Simulation summary

Au2NpGe2 [I4/mmm] was studied in hybrid DFT (HSE06) (remark: not the ground state; doubtful: the cells may be in different spin or electronic states, so their differences needn't come from the stated change), where its cell volume (Z = 2) equals 200.2 Å³.

AgGaSiSe4 [Pc] was studied in DFT (r2SCAN), where its cell volume (14 atoms) equals 353.6 Å³ and its volume per atom equals 25.26 Å³.

Within DFT (r2SCAN), Zn2MoV2TiC2 [P3m1] is found to have a cell volume of 101.0 Å³ and a number of formula units Z of 1.

Within vdW-DF-cx, PtMoSe3Te [P3m1] is found to have a cell volume of 129.2 Å³ and a number of formula units Z of 1.

CdSrBaSb2 [Cmc21] was studied in DFT (r2SCAN), where its cell volume (20 atoms) equals 715.8 Å³ and its volume per atom equals 35.79 Å³.

CaMgO2 [Fd-3m] was studied in r²SCAN+U, where its cell volume equals 735.4 Å³ and its number of atoms in the cell equals 64.

BiSnAu [P3m1] was studied in DFT (PBEsol), where its cell volume equals 77.88 Å³ and its number of formula units Z equals 1.

Within PBE+U, Al2MnO4F [P32] is found to have a cell volume of 327.8 Å³ and a number of formula units Z of 3.